orthorhombic intermetallic BaCaAu10 (Pmmm, #47) | DFT-r2SCAN | colour CIELAB (L*): 80 | colour CIELAB (a*): 6 | colour CIELAB (b*): 12 | colour CIELAB (C*): 13